* silver niobium oxide (space group Pbcm, no. 57): r²SCAN0 volume of the conventional unit cell 482.8 Å³, number of atoms in the cell 40
* CoNiSi2W2 (space group Ama2, no. 40): r2SCAN meta-GGA volume of the conventional unit cell 290.2 Å³, number of atoms in the cell 24
* Na3Ce3US8 (space group R-3m): r²SCAN+rVV10 volume of the conventional unit cell (hexagonal axes) 1162 Å³, number of atoms in the cell 45, volume per atom 25.82 Å³
* WMoGa (space group I4mm): HSE06 hybrid DFT volume of the conventional unit cell 91.71 Å³, number of formula units Z 2
* C2N4NbTa5 (space group Cm, no. 8): DFT (PBE) volume of the conventional unit cell 282.7 Å³, number of formula units Z 2, volume per atom 11.78 Å³
* Mn2Sb2Te5 (space group P-3m1, no. 164): rev-vdW-DF2 volume of the conventional unit cell 257.6 Å³, number of formula units Z 1
* As3Ba (space group C2/m, no. 12): PET-OMAD-S (machine-learned potential) volume of the conventional unit cell 430.0 Å³, number of formula units Z 4, volume per atom 26.87 Å³
* B4CoFe3 (space group Pm, no. 6): MACE-MPA-0 (machine-learned potential) volume of the conventional unit cell (8 atoms) 62.06 Å³